DFT results

Task: estimate the BEEF-vdW result for TlRbSe [F-43m].
Answer: conventional cell volume 508.3 Å³, number of formula units Z 4 and volume per atom 42.36 Å³

Q: What does PET-OMat-S (machine-learned potential) give for the Ba-Zn-Ga compound BaZnGa [Imm2, orthorhombic]?
A: The conventional cell volume (12 atoms) is 324.2 Å³.

Task: estimate the r2SCAN result for Li3LaSm2Se6 (lithium lanthanum samarium selenide) [C2/m, monoclinic].
Answer: conventional cell volume (Z = 2) 596.9 Å³

Q: What does rVV10 give for CClN [Pmmn]?
A: The conventional cell volume is 115.3 Å³ and the number of atoms in the cell is 6.

Q: What does PBEsol give for Hf3NbN4 [C2/c]?
A: The conventional cell volume (32 atoms) is 356.2 Å³.

Q: What does HSE06 give for RbTlIn2I4 (rubidium thallium indium iodide) [P2/m, monoclinic]?
A: The conventional cell volume (Z = 1) is 367.6 Å³ and the volume per atom is 45.95 Å³.

Q: What does rev-vdW-DF2 give for MoReS2Se2 [P-6m2, hexagonal]?
A: The conventional cell volume is 116.3 Å³, the number of atoms in the cell is 6 and the volume per atom is 19.38 Å³.

Task: estimate the HSE06 result for Na3AlF6 [I4/mmm].
Answer: conventional cell volume (Z = 2) 290.5 Å³ and volume per atom 14.53 Å³

Task: estimate the r2SCAN result for rhombohedral Gd2Fe17 [R-3m, rhombohedral].
Answer: conventional cell volume (hexagonal axes, Z = 3) 788.9 Å³

Q: What does AM05 give for Ba5O4 (barium oxide) [I4/m, tetragonal]?
A: The conventional cell volume is 429.3 Å³ and the number of formula units Z is 2.

Q: What does PET-OMAD-S+D3(BJ) (machine-learned potential) give for Al3In5Ga2As10 (aluminum indium gallium arsenide) [Pm, monoclinic]?
A: The conventional cell volume is 493.1 Å³ and the number of formula units Z is 1.

Task: estimate the PBEsol result for TaAu5 [C2/m].
Answer: conventional cell volume (Z = 2) 205.4 Å³ and volume per atom 17.11 Å³